DFT results

Ru3Pt in Pm-3m / r²SCAN / directionally averaged linear coefficient of thermal expansion (CTE) at 300 K 7.804 10⁻⁶/K / Grüneisen parameter at 300 K 2.614 / constant-pressure heat capacity at 300 K 99.24 J/(mol K) / S at 298.15 K 131.12 J/(mol K)
amorphous In₀.₁₅Se₀.₆₆S₀.₁₉ / r2SCAN+rVV10 (remark: a learned potential made the glass) / S_vib(300 K) 5.00 k_B per atom / energy of zero-point motion 27.0 meV atom⁻¹
La3Cu2Ag4 in C2/m / r²SCAN / energy above the convex hull 25 meV atom⁻¹ / cohesive energy of the solid 3.69 eV/atom / Fermi-level density of states 0.66 per eV per atom / bare Sommerfeld coefficient 14.04 mJ/(mol K²) / ρ_calc 7.65 g/cm^3
Zr₅FeZn₄ in P4/mmm / PBEsol+DMFT / electronic specific-heat coefficient γ 19.41 mJ/(mol K²)
KCuHfTeSe₂ in P2₁/m / r2SCAN+rVV10 / energy above the convex hull 0.0 meV atom⁻¹ / cohesive energy of the solid 4.46 eV/atom / Fermi-level density of states 0.07 per eV per atom / bare Sommerfeld coefficient 1.02 mJ/(mol K²) / ρ_calc 6.11 g/cm^3 / formation enthalpy with spin-orbit coupling -1.177 eV/atom
Hf2CrCd in P4/mmm / PBEsol+DMFT / electronic specific-heat coefficient γ 8.880 mJ/(mol K²)
PdAu₃ in I4/mmm / PBEsol+DMFT / electronic specific-heat coefficient γ 2.764 mJ/(mol K²)
Mn₃Pt in R3̄m / PBEsol+DMFT / electronic specific-heat coefficient γ 57.12 mJ/(mol K²)